Calculated properties

Hf3Co2Ir (P4/mmm) was studied in r2SCAN meta-GGA, where its ΔEf equals -0.6 eV atom⁻¹.